Calculated properties

We ran optB88-vdW on SrSn<sub>2</sub>As<sub>2</sub> (R-3m) and found that its conventional cell volume (hexagonal axes) is 447.1 Å³, its number of atoms in the cell is 15 and its volume per atom is 29.81 Å³.
We ran DFT (r2SCAN) on Ag<sub>2</sub>HgGeTeSe<sub>3</sub> (P1) and found that its unit-cell volume (8 atoms) is 220.6 Å³.
We ran DFT (PBEsol) on BaSrMg<sub>4</sub>Sb<sub>4</sub> (C2/m) and found that its volume of the unit cell is 614.2 Å³, its number of formula units Z is 2 and its volume per atom is 30.71 Å³.
We ran DFT (PBE) on ZrNb5 (P2/m) and found that its conventional cell volume is 112.7 Å³ and its number of formula units Z is 1.
When Zn<sub>4</sub>Se<sub>3</sub>S (P-43m) is calculated with PET-OMat-S (machine-learned potential), the cell volume V is 181.9 Å³, the number of formula units Z is 1 and the volume per atom is 22.74 Å³.
We ran DFT (r2SCAN) on Na<sub>2</sub>RuO<sub>3</sub> (C2/m) and found that its unit-cell volume (24 atoms) is 266.4 Å³ and its volume per atom is 11.10 Å³.
We ran PBE+D3(BJ) on Tl (Im-3m) and found that its unit cell volume (2 atoms) is 59.69 Å³.
We ran SevenNet-l3i5 (machine-learned potential) on SnO<sub>2</sub> (Fd-3m) and found that its unit cell volume is 739.1 Å³ and its number of atoms in the cell is 48.
We ran DFT (r2SCAN) on Cu<sub>2</sub>CdGeTe<sub>2</sub>S<sub>2</sub> (Pmn2<sub>1</sub>) and found that its volume of the conventional unit cell is 382.1 Å³ and its number of formula units Z is 2.
When V2SnO6 (C2/c) is calculated with MACE-MPA-0 (machine-learned potential), the conventional cell volume is 428.7 Å³, the number of formula units Z is 4 and the volume per atom is 11.91 Å³.
When KScTe<sub>2</sub> (R-3m) is calculated with DFT (r2SCAN), the unit cell volume (hexagonal axes) is 391.3 Å³, the number of formula units Z is 3 and the volume per atom is 32.61 Å³.
When Hf5TaAg2 (P-4m2) is calculated with PET-OMAD-S (machine-learned potential), the conventional cell volume is 156.3 Å³ and the number of atoms in the cell is 8.
We ran DFT (PBEsol) on rocksalt AgI and found that its unit cell volume (8 atoms) is 214.2 Å³ and its volume per atom is 26.78 Å³.
When HfSi2GeO8 (Cmm2) is calculated with optPBE-vdW, the cell volume V is 231.3 Å³ and the number of formula units Z is 2.
We ran MS0 on Zr<sub>2</sub>NbC<sub>3</sub> (I4/mmm) and found that its unit cell volume is 148.2 Å³, its number of formula units Z is 2 and its volume per atom is 12.35 Å³.
When monoclinic MoO<sub>2</sub> (P2<sub>1</sub>/c) is calculated with r²SCAN+D3, the conventional cell volume is 130.6 Å³ and the number of formula units Z is 4.
When TiSi (Cmmm) is calculated with PET-OMat-S (machine-learned potential), the cell volume V is 58.48 Å³, the number of atoms in the cell is 4 and the volume per atom is 14.62 Å³.
We ran DFT (PBE) on LiTi<sub>2</sub>H<sub>5</sub> (P3m1) and found that its cell volume is 64.32 Å³, its number of atoms in the cell is 8 and its volume per atom is 8.040 Å³.
We ran r²SCAN+U on Ag<sub>4</sub>MoO<sub>5</sub> (I-4) and found that its unit-cell volume (Z = 2) is 333.8 Å³.
When Cd<sub>5</sub>OTe<sub>4</sub> (I-4m2) is calculated with DFT (r2SCAN), the cell volume V is 600.5 Å³, the number of atoms in the cell is 20 and the volume per atom is 30.02 Å³.
When Ta<sub>8</sub>Cr (I4/mmm) is calculated with MACE-MPA-0 (machine-learned potential), the volume of the unit cell (18 atoms) is 314.2 Å³.
When SrPdAs (P63/mmc) is calculated with DFT (r2SCAN), the unit cell volume (Z = 2) is 142.4 Å³.
We ran DFT (r2SCAN) on RhAu3Zn7 (Cmcm) and found that its unit cell volume (Z = 4) is 675.0 Å³.
When ScAlIn<sub>2</sub> (P4/mmm) is calculated with DFT (PBEsol), the cell volume V (4 atoms) is 81.00 Å³.
When Cs2CuAsBr6 (P4/mmm) is calculated with DFT (PBEsol), the cell volume is 296.7 Å³ and the number of atoms in the cell is 10.
We ran DFT (r2SCAN) on LuTaO<sub>4</sub> (I4<sub>1</sub>/amd) and found that its unit cell volume (24 atoms) is 337.4 Å³.
We ran DFT (PBEsol) on Zr<sub>4</sub>N<sub>3</sub> (P6<sub>3</sub>/mmc) and found that its cell volume is 190.8 Å³ and its number of atoms in the cell is 14.
When TiNbGeSi<sub>3</sub> (C2) is calculated with DFT (r2SCAN), the cell volume is 176.5 Å³ and the number of atoms in the cell is 12.
When ZrS<sub>2</sub> (Fd-3m) is calculated with DFT (LDA), the volume of the conventional unit cell is 1047 Å³ and the number of formula units Z is 16.
We ran DFT (r2SCAN) on Ni<sub>2</sub>Au<sub>3</sub>Zn<sub>2</sub>Ga (P4/mmm) and found that its volume of the conventional unit cell is 454.1 Å³, its number of formula units Z is 4 and its volume per atom is 14.19 Å³.
When allabogdanite (Fe<sub>2</sub>P) is calculated with DFT (PBE), the cell volume (Z = 4) is 130.1 Å³ and the volume per atom is 10.84 Å³.
We ran DFT (r2SCAN) on Cr8B3C (C2) and found that its cell volume (Z = 2) is 218.2 Å³ and its volume per atom is 9.094 Å³.